Computed values

Compound & Symmetry & Method & Mean net atomic charge of Fe from Bader analysis [e] & Mean net atomic charge of As from Bader analysis [e] & Mean net atomic charge of O from Bader analysis [e] \\
\hline
FeAs2O7 & #5 & r²SCAN+U & 2.08 & 2.86 & -1.11 \\